formula, space group, system, theory, remark, result
C7H8BNO2, P212121, -, r2SCAN+rVV10, -, mean atoms-in-molecules (AIM) basin volume for C 10.0 Å^3; mean atoms-in-molecules (AIM) basin volume for H 6.2 Å^3; mean atoms-in-molecules (AIM) basin volume for B 1.5 Å^3; mean atoms-in-molecules (AIM) basin volume for O 14.3 Å^3; mean atoms-in-molecules (AIM) basin volume for N 11.9 Å^3
β-plumbic oxide, P4_2/mnm, at 300 K, r²SCAN, -, cubic anharmonic force as a percentage of the harmonic force at classical thermal displacements 16; percent 4-phonon contribution to τ⁻¹ of heat-carrying phonons 11; coherences' conductivity κC as a percentage of total lattice thermal conductivity 2
SrAuBi2, -, "film with its surfaces parallel to the (100) planes, about 7 Å thick (on the ordered crystal's own axes), with Ca for the outermost Sr", r²SCAN, -, density of states within about 0.2 eV of the Fermi energy 0.576 states/eV per atom
antimony(III) selenide, R-3c, p-type conduction, r2SCAN + SOC, "The undoped crystal's own electrons and holes change the coefficient by 10 μV/K or more up to 10¹⁸ per cm³ at 300 K, up to 10¹⁹ at 600 K and up to 10²⁰ at 900 K, and the second set's often at heavier doping and lower temperature too. Those values, of which some even have their sign reversed, hang on the gap, and on giving electrons and holes the same relaxation time. r2SCAN usually makes a gap too narrow. HSE06 gives these bands a gap of 0.30 eV", peak relaxation-time-normalized power factor at 600 K with S at least 100 μV K⁻¹ in absolute value 7.4 ×10¹⁰ W/(m K² s)
Ag2NiGaF7 weberite, -, -, r2SCAN+U shifted to the HSE06 gap, -, refractive index n (λ → ∞) 1.58; ε∞ 2.50; index of refraction n for 589 nm light 1.59; zero-frequency electronic birefringence Δn(0) 0.004; 589 nm birefringence 0.004; V-number 59
BaPdGaGe2, I-4m2, -, r²SCAN, -, absorption cross section per unit volume of a small sphere in water from 400 to 700 nm 17 μm²/μm³; absorption cross section per unit volume of a small sphere in water from 700 to 1350 nm 5.1 μm²/μm³
Ba2NCl, R-3m, -, r2SCAN+rVV10, -, 1D u_rms(Ba) at 0 K 0.040 Å; 1D u_rms(N) at 0 K 0.079 Å; 1D u_rms(Cl) at 0 K 0.063 Å
BaSr3S4, P4/mmm, -, r2SCAN + SOC, -, SOC-corrected r2SCAN band gap 2.66 eV
TlInGa2Br8, I-4m2, -, r2SCAN+rVV10, -, E_f -0.91 eV atom⁻¹
Sr3Al3Ge2SbO14, P321, -, r²SCAN, -, highest phonon frequency ω_max 894 cm^-1; highest zone-center longitudinal optical phonon frequency 886 cm^-1; mean phonon frequency 400 cm^-1; Debye temperature θD from the average phonon frequency 767 K; maximum phonon gap 79 cm^-1; ZPE 74.4 meV/atom
Sr2LuOsO6, P2_1/c, -, r2SCAN shifted to the HSE06 gap, -, refractive index n (λ → ∞) 2.17; ε∞ 4.72; index of refraction n for 589 nm light 2.30; zero-frequency electronic birefringence Δn(0) 0.042; 589 nm birefringence 0.084; optical absorption edge at 1 μm⁻¹ (direct transitions only) 2.79 eV
NaCaTa2O6, R32, -, r²SCAN, -, cell volume per atom 12.1 Å³/atom
2H-molybdenum(IV) selenide, -, substitutional Br impurity at the Se site, r2SCAN+rVV10 with HSE06 band edges, "The perfect crystal gains by a distortion that a defect or a carrier set off in another calculation, so it is probably unstable at 0 K, and these numbers are for the undistorted form", number of unpaired electrons (q = +1) 0.00; number of unpaired electrons (q = 0) 1; number of unpaired electrons (q = -1) 2
KPtO2, Cmcm, -, HSE, -, max abs(m) in Pt atomic spheres 0.33 Bohr magnetons; max abs(m) in O atomic spheres 0.23 Bohr magnetons
In2TaNb2S6, R32, -, r2SCAN+rVV10, -, density of states at the Fermi energy including spin-orbit interaction 0.26 per eV per atom
Mo3Co2Cu3, P-62m, -, MACE-MPA-0 (machine-learned potential), -, VRH shear modulus G 50.23 GPa; Young's modulus (Voigt–Reuss–Hill average) 137.0 GPa; C11 222.4 GPa; C12 141.5 GPa; C13 131.2 GPa; C33 259.9 GPa